Simulation summary

r2SCAN run on Al2Ir2NiFeZr2(101) slab (No. 115), terminated by half a plane of FeNi, with 2 Zr beneath finished: work function = 3.40 eV